Calculated properties

With rev-vdW-DF2, we obtain for Bi2S2Te (space group No. 160) a bulk modulus of 35 GPa.
With DFT-r2SCAN, we obtain for T2-MgAl2C2 (space group P-3m1) a bulk modulus of 144 GPa.
Calculations on ZrIrAl (space group No. 189) with DFT-r2SCAN yield a bulk modulus of 177 GPa.
With DFT-r2SCAN, we obtain for Ru7IrO16 (space group Immm) a bulk modulus of 264 GPa.